| crystal | space group | method | result |
|---|---|---|---|
| tetragonal vanadium oxide (V<sub>2</sub>O<sub>5</sub>) | I4<sub>1</sub> | r2SCAN+U | cell volume 654.4 Å³; number of atoms in the cell 28; volume per atom 23.37 Å³ |
| hexagonal magnesium yttrium tin sulfide (MgY<sub>2</sub>SnS<sub>6</sub>) | P-6m2 | PET-OMat-S (machine-learned potential) | cell volume (10 atoms) 246.7 Å³ |